First-principles data

Compound & Symmetry & Functional & Result \\
\hline
SrMgAl4 & F-43m & PBEsol & unit cell volume (24 atoms) 504.4 Å³ \\
HfWS4 & P-4m2 & PBEsol & conventional cell volume (Z = 1) 108.0 Å³; volume per atom 18.00 Å³ \\
Ti3Ru2Ir3Si2O20 & Cmm2 & r2SCAN+U & cell volume V (60 atoms) 597.6 Å³ \\
Mn15TcN16 & Im-3m & r2SCAN & unit-cell volume (64 atoms) 592.0 Å³ \\
Hf5Ga4 & P63/mcm & MACE-MPA-0 (machine-learned potential) & unit cell volume (18 atoms) 337.7 Å³ \\
antiperovskite Cu4N & - & PBEsol & unit cell volume 54.77 Å³; number of formula units Z 1; volume per atom 10.96 Å³ \\
Cd3HgS4 & Pmn21 & HSE06 & unit cell volume 411.1 Å³; number of formula units Z 2 \\
Fe6CoNi5 & P4/mmm & EAM (force field) & conventional cell volume 136.1 Å³; number of atoms in the cell 12; volume per atom 11.34 Å³ \\
antiperovskite Cr3PtN & - & PBEsol & cell volume V 54.59 Å³; number of formula units Z 1 \\
Zr2CSi & P63/mmc & r2SCAN & unit-cell volume 129.7 Å³; number of atoms in the cell 8; volume per atom 16.21 Å³ \\
K4Ni3F11 & Cmmm & r2SCAN+U & cell volume (36 atoms) 507.6 Å³ \\
chalcopyrite zinc tin phosphide & - & N12 & volume of the conventional unit cell (16 atoms) 353.6 Å³; volume per atom 22.10 Å³ \\
Tl6W2TeO18 & P3 & r2SCAN+rVV10 & volume of the conventional unit cell (27 atoms) 355.6 Å³ \\
vacancy-ordered double perovskite rubidium hexachlorostannate & - & r2SCAN+SOC & unit-cell volume 1055 Å³; number of formula units Z 4 \\
Cu16Zn7MnSn8Se24S8 & P1 & r2SCAN & cell volume V 1427 Å³; number of formula units Z 1 \\
LiMgH2 & P4/mmm & PBEsol & conventional cell volume (4 atoms) 47.01 Å³ \\